DFT results

IrTeSe2 [P1] by r2SCAN meta-GGA => volume of the unit cell 196.3 Å³, number of formula units Z 2, volume per atom 24.54 Å³
TlAgIn2Cl8 [R-3] by r²SCAN+rVV10 => volume of the unit cell (hexagonal axes, Z = 3) 980.6 Å³
Zn4SnTe4Se [Cm] by DFT (PBEsol) => volume of the unit cell (20 atoms) 578.9 Å³, volume per atom 28.95 Å³
PbCd5Te6 [R3] by AM05 => volume of the unit cell (hexagonal axes, 36 atoms) 1316 Å³